## Sr2Pd2Ge (Fdd2)
r2SCAN meta-GGA results
hull distance: 0.0 meV/atom
atomization energy per atom: 3.89 eV per atom
total density of states (TDOS) at E_F: 0.10 per eV per atom
Sommerfeld parameter γ from the bare DOS at E_F: 1.20 mJ/(mol K²)
density ρ: 6.40 g/cm3

## Sr8Mg2Ga (C2/m, no. 12)
r2SCAN meta-GGA results
hull distance: 47 meV/atom
atomization energy per atom: 1.95 eV per atom
total density of states (TDOS) at E_F: 0.68 per eV per atom
Sommerfeld parameter γ from the bare DOS at E_F: 17.7 mJ/(mol K²)
density ρ: 2.83 g/cm3

## Sc3Ni4As4 (Immm)
r2SCAN meta-GGA results
hull distance: 16 meV/atom
atomization energy per atom: 4.78 eV per atom
total density of states (TDOS) at E_F: 0.36 per eV per atom
Sommerfeld parameter γ from the bare DOS at E_F: 9.5 mJ/(mol K²)
density ρ: 6.81 g/cm3

## CaMgSn (Pnma, no. 62)
r2SCAN meta-GGA results
isochoric molar heat capacity at 50 K: 24.3 J/(mol K)
isochoric molar heat capacity at 100 K: 51.0 J/(mol K)
isochoric molar heat capacity at 200 K: 67.2 J/(mol K)
isochoric molar heat capacity at 298 K: 71.1 J/(mol K)
isochoric molar heat capacity at 600 K: 73.8 J/(mol K)
isochoric molar heat capacity at 1000 K: 74.4 J/(mol K)

## amorphous Co61Ni29Ta10
r2SCAN meta-GGA results
remark: a learned potential made the glass; some cells are partly ordered
S_vib at T = 300 K: 3.74 k_B per atom
zero-point vibrational energy (ZPVE): 34.9 meV/atom

## La5SbS4 (Immm)
r2SCAN+rVV10 results
hull distance: 49 meV/atom
atomization energy per atom: 5.85 eV per atom
total density of states (TDOS) at E_F: 0.52 per eV per atom
Sommerfeld parameter γ from the bare DOS at E_F: 12.2 mJ/(mol K²)
density ρ: 5.77 g/cm3
E_form (SOC): -2.228 eV per atom

## Sc5CoNi2In2 (P4/mbm, no. 127)
r2SCAN meta-GGA results
hull distance: 90 meV/atom
atomization energy per atom: 4.30 eV per atom
total density of states (TDOS) at E_F: 0.61 per eV per atom
Sommerfeld parameter γ from the bare DOS at E_F: 14.3 mJ/(mol K²)
density ρ: 5.60 g/cm3

## Ca3Pt7Ga2 (R-3m, no. 166)
r2SCAN meta-GGA results
hull distance: 9 meV/atom
atomization energy per atom: 5.28 eV per atom
total density of states (TDOS) at E_F: 0.35 per eV per atom
Sommerfeld parameter γ from the bare DOS at E_F: 9.8 mJ/(mol K²)
density ρ: 12.29 g/cm3
E_form (SOC): -0.944 eV per atom